Compound, Symmetry, Functional, Electron band mass [m0]
Tl2ScNpS4 (thallium scandium neptunium sulfide), P2/m, r²SCAN+rVV10, 1.00